DFT-r2SCAN predicts that WMnB2 (Amm2) has an energy above hull (E_hull) of 0.0 meV per atom, an E_coh of 6.33 eV/atom, a total density of states (TDOS) at EF of 0.20 per eV per atom, a bare electronic specific heat coefficient γ of 1.92 mJ/(mol K²), a calculated density of 11.3 g/cm3 and a formation enthalpy with spin-orbit coupling of -0.425 eV/atom.
DFT-r2SCAN gives Ta2VC2 (C2/m) an energy above hull (E_hull) of 43 meV per atom, an E_coh of 7.81 eV/atom, a total density of states (TDOS) at EF of 0.39 per eV per atom, a bare electronic specific heat coefficient γ of 4.60 mJ/(mol K²), a calculated density of 12.05 g/cm3 and a formation enthalpy with spin-orbit coupling of -0.644 eV/atom.
DFT-r2SCAN predicts that Ba2Pt6SiAs (R-3m) has an energy above hull (E_hull) of 47 meV per atom, an E_coh of 5.39 eV/atom, a total density of states (TDOS) at EF of 0.38 per eV per atom, a bare electronic specific heat coefficient γ of 8.9 mJ/(mol K²), a calculated density of 12.08 g/cm3 and a formation enthalpy with spin-orbit coupling of -0.767 eV/atom.
r2SCAN+rVV10 gives TlAuSe (Imma) an energy above hull (E_hull) of 17 meV per atom, an E_coh of 3.23 eV/atom, a total density of states (TDOS) at EF of 0.03 per eV per atom, a bare electronic specific heat coefficient γ of 0.21 mJ/(mol K²), a calculated density of 9.74 g/cm3 and a formation enthalpy with spin-orbit coupling of -0.227 eV/atom.
r2SCAN+rVV10 predicts that MnSAt (Pmmn) has an energy above hull (E_hull) of 76 meV per atom, a total density of states (TDOS) at EF of 0.44 per eV per atom, a bare electronic specific heat coefficient γ of 3.09 mJ/(mol K²), a calculated density of 6.10 g/cm3 and a formation enthalpy with spin-orbit coupling of -0.649 eV/atom.
DFT-r2SCAN gives MnPd7Sb2As2 (I4/mmm) an energy above hull (E_hull) of 79 meV per atom, an E_coh of 3.92 eV/atom, a total density of states (TDOS) at EF of 0.38 per eV per atom, a bare electronic specific heat coefficient γ of 10.7 mJ/(mol K²), a calculated density of 8.74 g/cm3 and a formation enthalpy with spin-orbit coupling of -0.356 eV/atom.
DFT-r2SCAN gives U2Os3Si5 (C2/c) an energy above hull (E_hull) of 0.0 meV per atom, an E_coh of 6.48 eV/atom, a total density of states (TDOS) at EF of 0.49 per eV per atom, a bare electronic specific heat coefficient γ of 11.6 mJ/(mol K²), a calculated density of 11.86 g/cm3 and a formation enthalpy with spin-orbit coupling of -0.621 eV/atom.
DFT-r2SCAN predicts that La3Ni7Zn2 (R-3m) has an energy above hull (E_hull) of 22 meV per atom, an E_coh of 4.25 eV/atom, a total density of states (TDOS) at EF of 0.58 per eV per atom, a bare electronic specific heat coefficient γ of 16.4 mJ/(mol K²) and a calculated density of 8.42 g/cm3.